Calculated properties

DFT-PBEsol predicts that MgPbP2 (space group I-42d) has a V/N of 26.2 Å^3/atom.
r2SCAN with HSE06 band edges predicts that a Ni vacancy (VNi) in rhombohedral La2MgNiO6 (space group R-3, #148) (under the most favorable growth conditions for the defect) (remark: further charges may be stable) has a defect formation enthalpy with the Fermi energy at midgap of 6.68 eV.
TM gives hexagonal Ba2CuSn2Zn (space group P-6m2, #187) (remark: doubtful: it includes the strain energy of another functional's geometry) a formation enthalpy of -0.45 eV/atom.
DFT-r2SCAN predicts that Zr4IrPd (space group P4/mcc) has a Fermi-level DOS projected onto Zr 4d orbitals (per eV per Zr atom) of 1.19, a Fermi-level DOS projected onto Ir 5d orbitals (per eV per Ir atom) of 0.32 and a Fermi-level DOS projected onto Pd 4d orbitals (per eV per Pd atom) of 0.13.
DFT-r2SCAN gives monoclinic Gd2O11Ti4 (space group C2/c, #15) (calculated at 300 K) a median mean free path Λ of thermal energy carriers of 30 nm, a median group velocity vg of the heat carriers of 3.1 km/s and a median lifetime of the phonons responsible for heat conduction of 10 ps.
DFT-r2SCAN predicts that monoclinic CaCuSiO4·H2O (space group P21/c, #14) has a density of states effective mass for electrons of 13 m_e, an effective density of states in the conduction band at 300 K of 1.2e+21 cm^-3, a CB1–CB2 separation within the CBM spin channel of 0.00 eV, a hole eff. mass of 22 m_e, a valence-band density-of-states effective mass of 9.4 m_e and an effective valence band density of states (300 K) of 7.3e+20 cm^-3.
r2SCAN+U predicts that TaVO4 (space group C2/m) has a hull distance of 19 meV atom⁻¹, a density of 6.40 g/cc and a formation energy E_f calculated with spin–orbit coupling (SOC) of -2.937 eV/atom.
DFT-r2SCAN gives monoclinic Cu2C5NH4SCl (space group Pc, #7) a carbon 2p occupation number per atom of 2.6, a normalized first moment of the occupied C 2p projected density of states about the VBM of -6.30 eV, a sulfur 3p occupation number per atom of 4.5, a normalized first moment of the occupied S 3p projected density of states about the VBM of -4.73 eV, a chlorine 3p occupation number per atom of 5.6 and a normalized first moment of the occupied Cl 3p projected density of states about the VBM of -4.19 eV.
DFT (LDA) gives trigonal H6IrNaPb (space group P3m1, #156) a V/N of 10.7 Å^3/atom.
r2SCAN with HSE06 band edges predicts that substitutional Li on the Mg site (LiMg) in kotoite-type B2Mg3O6 (under growth conditions most conducive to the defect, on the 2a site at (0, 0, 0)) (remark: further charges may be stable) has a defect formation enthalpy with the Fermi energy at midgap of -0.51 eV.
r2SCAN shifted to the HSE06 gap predicts that orthorhombic HfO7P2 (space group Pnnm, #58) has a long-wavelength limit of the optical refractive index n∞ of 1.58, an optical permittivity ε_opt of 2.49, a refractive index at 589 nm of 1.59, a zero-frequency electronic birefringence Δn(0) of 0.018, a Δn at 589 nm of 0.019 and an Abbe no. of 59.
DFT-r2SCAN gives orthorhombic Ag2CaF8Zr (space group Pmmm, #47) a principal component of the electric field gradient at the silver site of -4.46 ×10²¹ V/m², an Ag quadrupolar asymmetry parameter ηQ of 0.91, a principal component of the electric field gradient at the calcium site of -3.48 ×10²¹ V/m², a Ca quadrupolar asymmetry parameter ηQ of 0.76, a Ca quadrupolar coupling constant CQ (absolute value) of 3.44 MHz and a highest nuclear quadrupole resonance frequency of calcium of 0.692 MHz.
r2SCAN + SOC gives p-type carriers in monoclinic CrFO4Y (space group C2/m, #12) (remark: The holes are so heavy that they may hop rather than move in bands, which the calculation assumes) a thermopower at 300 K for a doping level of 1e+18 cm⁻³ of 778 μV K⁻¹, a thermopower at 300 K for a doping level of 1e+19 cm⁻³ of 579 μV K⁻¹, a thermopower at 300 K for a doping level of 1e+20 cm⁻³ of 381 μV K⁻¹ and a thermopower at 300 K for a doping level of 1e+21 cm⁻³ of 183 μV K⁻¹.
r2SCAN+rVV10 gives V6RhGa (space group Pm-3) (remark: doubtful: it includes the strain energy of another functional's geometry) a formation enthalpy of -0.31 eV/atom.
DFT-r2SCAN gives tetragonal Fe2Mo2Y (space group I4/mmm, #139) a reflection dip wavelength λ_dip of 670 nm and a R at the reflectance dip of 53 %.
DFT-r2SCAN gives hexagonal Ge6HfMn6 (space group P6/mmm, #191) an average linear thermal expansion coefficient at 100 K of 7.2 ppm/°C, an average linear thermal expansion coefficient at 200 K of 11.1 ppm/°C, an average linear thermal expansion coefficient at 300 K of 12.2 ppm/°C, an average linear thermal expansion coefficient at 400 K of 12.7 ppm/°C, an average linear thermal expansion coefficient at 500 K of 13.0 ppm/°C and an average linear thermal expansion coefficient at 700 K of 13.4 ppm/°C.
DFT-HSE06 predicts that monoclinic Cr2HfKO8 (space group C2/m, #12) has a calculated energy gap including spin-orbit interaction of 0.24 eV.
r2SCAN+rVV10 predicts that NiAl(110) on YF3(111) (β-YF3 structure) (remark: this method failed a lab check: a work of adhesion's change between two substrates) has a work of separation of 0.59 J/m^2, an adhesion work (no more than twice the surface energy of the metal) of 0.59 J/m^2 and a contact angle of 135 deg.
DFT-HSE06 predicts that substitutional Si on the S site (SiS) in zinc-blende SZn (space group F-43m, #216) has a FWHM at 300 K of the luminescence from hole capture by a centre of charge -1 of 0.38 eV.
r2SCAN+rVV10 predicts that orthorhombic Cu2SeSnTe2 (space group Imm2, #44) has a resistivity scaling figure of merit ρ0 × λ of 101.1 10⁻¹⁶ Ω m², a product of bulk resistivity and mean free path along the most favourable axis of 70.6 10⁻¹⁶ Ω m², a ρλ along the worst axis of 167.2 10⁻¹⁶ Ω m² and a degree of current spin polarization (negative when minority-spin dominated) of 0.00 %.
DFT-r2SCAN gives trigonal Li2O2Sr (space group P-3m1, #164) an effective mass of electrons of 0.74 m_e.
DFT-r2SCAN gives monoclinic Cu2GeHgSSe3 (space group Cm, #8) an RMS atomic displacement (Ge, a axis, 298 K) of 0.101 Å, an RMS atomic displacement (Ge, b axis, 298 K) of 0.093 Å, a root mean square atomic displacement (Ge, ∥ c, 298 K) of 0.099 Å, an RMS atomic displacement (Se, a axis, 298 K) of 0.112 Å, an RMS atomic displacement (Se, b axis, 298 K) of 0.101 Å and a root mean square atomic displacement (Se, ∥ c, 298 K) of 0.114 Å.
r2SCAN+rVV10 shifted to the HSE06 gap predicts that triclinic Na2Mg(SO3)2·2H2O (space group P-1, #2) has a refractive index at 589 nm in a direction 38° from the b axis of 1.54, a n (λ = 589 nm, E at 12° to a) of 1.61 and a refractive index (589 nm, 21° from c) of 1.64.
DFT-r2SCAN gives tetragonal Cu4Ga8Y (space group I4/mmm, #139) an average Y Bader charge of 1.60 e, an average Cu Bader charge of -0.24 e and an average Ga Bader charge of -0.08 e.
DFT-r2SCAN predicts that orthorhombic BaCu2Si (space group Cmcm, #63) has a DOS at EF of 0.46 per eV per atom.
DFT-PBEsol predicts that trigonal F6HfKTl (space group P312, #149) has an elastic modulus C33 of 15.52 GPa, an elastic modulus C44 of 6.69 GPa, a ν_VRH of 0.327, a longitudinal wave velocity of the polycrystalline aggregate of 2.355 km/s, a transverse acoustic velocity vT in polycrystalline form of 1.194 km/s and a θD from elastic constants of 146.3 K.
r2SCAN+rVV10 gives monoclinic K3Se6Tm2Y (space group C2/m, #12) an energy offset between the first and second valence bands of 0.00 eV.
r2SCAN + SOC predicts that tetragonal Ag2HgS4Sn (space group I-42m, #121) (remark: The undoped crystal's own electrons and holes change the coefficient by 10 μV/K or more up to 10¹⁹ per cm³ at 600 K and up to 10²⁰ at 900 K, and the second set's often at heavier doping and lower temperature too. Those values, of which some even have their sign reversed, hang on the gap, and on giving electrons and holes the same relaxation time. r2SCAN usually makes a gap too narrow. HSE06 gives these bands a gap of 0.96 eV) has an undoped thermopower S at 300 K with relaxation time inversely proportional to the DOS of -450 μV K⁻¹, an undoped thermopower S at 600 K with relaxation time inversely proportional to the DOS of -209 μV K⁻¹ and an undoped thermopower S at 900 K with relaxation time inversely proportional to the DOS of -135 μV K⁻¹.
r2SCAN+rVV10 predicts that Pt3Si(10-1) on La2Si2O7(011) has a shortest distance across the interface of 1.66 Å and a potential step due to the interface dipole of 2.64 eV.
r2SCAN+rVV10 and r2SCAN gives monoclinic AuPS2 (space group Pm, #6) (remark: signs depend on the cell's orientation) a piezoelectric constant e11 of 0.12 C/m², a piezoelectric constant e12 of -0.11 C/m², a piezoelectric constant e13 of -0.03 C/m², a piezoelectric constant e15 of 0.09 C/m², a piezoelectric constant e24 of 0.00 C/m² and a piezoelectric constant e26 of 0.33 C/m².
r2SCAN with HSE06 band edges predicts that a Re vacancy (VRe) in monoclinic Li5O6Re (space group C2/m, #12) has a zero-phonon line (ZPL) for hole capture at q = +1 of 2.02 eV, a Franck–Condon relaxation energy on hole trapping by the +1 charge state of 1.06 eV, a mean phonon energy Eph for capture of a hole by the +1 charge state of 77 meV, a classical nonradiative hole-trapping barrier (defect charge +1 before capture) of 0.22 eV, a PL peak position for radiative hole capture by the +1 charge state of 0.96 eV and a FWHM at 300 K of the luminescence from hole capture by a centre of charge +1 of 0.71 eV.
DFT-r2SCAN gives tetragonal MgRu2Sc3 (space group P4/mmm, #123) a Ru quadrupolar coupling constant CQ (absolute value) of 35.1 MHz and a highest nuclear quadrupole resonance frequency of ruthenium of 10.5 MHz.